Computed values

Q: What does r²SCAN+rVV10 give for LaSnSb2 (C222_1, #20) (remark: elastically unstable)?
A: The 44 component of the elastic stiffness tensor in Voigt notation is -11.2 GPa, the 55 component of the elastic stiffness tensor in Voigt notation is 26.5 GPa and the 66 component of the elastic stiffness tensor in Voigt notation is 6.8 GPa.

Task: estimate the r2SCAN result for NiAs-type SnCu (+2% biaxial strain in the (0001) plane, other dimensions held).
Answer: lowest Γ-point phonon frequency excluding acoustic modes (imaginary reported as negative) 98.35 cm⁻¹

Q: What does r²SCAN+rVV10 give for K3VTe2Se2 (Fmm2, #42)?
A: The Te 5p PDOS per atom integrated over occupied states is 4.8, the occupied Te 5p band center relative to the valence band maximum is -1.38 eV, the Se 4p PDOS per atom integrated over occupied states is 4.7 and the occupied Se 4p band center relative to the valence band maximum is -1.93 eV.

Task: estimate the r2SCAN result for Er3Ru2GaGe2 (Cmcm) (remark: 4f moments left out).
Answer: magnetic moment per atom 0.00 μB/atom

Q: What does HSE06 give for Ga substituting for Zn (site 3 of 3) in CdZn6S7 (C2) (1 in 12)?
A: The calculated maximum bandgap in the neighbourhood of the Fermi energy is 2.531 eV and the calculated occupied-unoccupied gap is 0.000 eV.

Q: What does r²SCAN+rVV10 give for RbPuTe2 (P6_3/mmc, #194)?
A: The magnetic moment per atom is 1.25 μB/atom.

Q: What does r2SCAN give for Ta4PtSi (P4/mcc, #124)?
A: The ρλ product along the least favorable axis is 20.7 ×10⁻¹⁶ Ω m².

Q: What does r²SCAN+U give for ScCr(BO3)2 (R-3, #148)?
A: The 11 component of the elastic stiffness tensor in Voigt notation is 398 GPa, the 12 component of the elastic stiffness tensor in Voigt notation is 142 GPa, the 13 component of the elastic stiffness tensor in Voigt notation is 120 GPa, the 33 component of the elastic stiffness tensor in Voigt notation is 241 GPa, the 44 component of the elastic stiffness tensor in Voigt notation is 94.6 GPa and the 14 component of the elastic stiffness tensor in Voigt notation is 34.7 GPa.

Task: estimate the evGW@r²SCAN result for BiCuSeTe (R-3m).
Answer: calculated energy band gap 0.76 eV

Q: What does r²SCAN+rVV10 give for CmCl5 (P-1, #2)?
A: The effective hole mass along a direction 2 degrees from the crystallographic b axis is 2.4 mₑ and the m_h* (8° from c) is 12 mₑ.

Task: estimate the r2SCAN result for Sc2OSe2 (C2/m, #12) (at 300 K).
Answer: a-axis κ_ph within one 100 nm crystallite 3.3 W m⁻¹ K⁻¹, intragrain lattice thermal conductivity along b for a grain size of 100 nm 7.4 W m⁻¹ K⁻¹ and lattice contribution to the thermal conductivity along c within one grain of size 100 nm 2.3 W m⁻¹ K⁻¹

Q: What does SevenNet-0 (machine-learned potential) give for Ta3NbW2 (P4/mmm, #123)?
A: The Hill-averaged shear modulus G_H is 37.63 GPa, the VRH-averaged elastic modulus E is 107.2 GPa, the elastic stiffness constant C11 is 291.0 GPa, the elastic stiffness constant C12 is 216.5 GPa, the elastic stiffness constant C13 is 211.5 GPa and the elastic stiffness constant C33 is 285.9 GPa.